Compound & Symmetry & System & Method & Lattice thermal conductivity along the a axis within a single 100 nm grain [W/(m·K)] & Lattice thermal conductivity along the b axis within a single 100 nm grain [W/(m·K)] & Intragranular κ$_{lat}$ along the c axis (grain size 100 nm) [W/(m·K)] \\
\hline
Cu$_{2}$ZnO$_{3}$ & Pmmn, #59 & at 300 K & r2SCAN meta-GGA & 11 & 6.3 & 3.4 \\
HfVSi$_{2}$O$_{7}$ & C2, #5 & at 300 K & r2SCAN+U & 4.2 & 4.1 & 4.6 \\
Mg$_{2}$SiO$_{4}$ & Cmc2$_{1}$, #36 & at 600 K & r2SCAN meta-GGA & 7.2 & 3.4 & 4.0 \\
BaAl2SiS6 & P1 & at 300 K & r2SCAN meta-GGA & 1.0 & 1.1 & 0.95 \\
beta-SrUO$_{4}$ & - & at 300 K & r2SCAN meta-GGA & 1.4 & 2.0 & 2.3 \\
podlesnoite (BaCa$_{2}$(CO$_{3}$)$_{2}$F$_{2}$) & - & at 600 K & r2SCAN meta-GGA & 1.2 & 1.1 & 1.3 \\
YNb$_{3}$S$_{6}$ & P6$_{3}$/mcm, #193 & at 300 K & r2SCAN meta-GGA & 8.0 & 8.0 & 3.3 \\
BaCa3Se4 & P63/mmc & at 600 K & r2SCAN+rVV10 & 2.1 & 2.1 & 1.6 \\
Na$_{2}$CoGeO$_{4}$ & Pmn2$_{1}$, #31 & at 300 K & r2SCAN+U & 9.2 & 3.8 & 6.1 \\
CdAl$_{4}$Sb$_{4}$S & R3m, #160 & at 600 K & r2SCAN+rVV10 & 4.2 & 4.2 & 1.5 \\
trigonal Y$_{2}$O$_{2}$S & - & at 300 K & r2SCAN meta-GGA & 11 & 11 & 5.8 \\
BaAl4As2O12 & I4/m & at 300 K & r2SCAN meta-GGA & 6.1 & 6.1 & 10 \\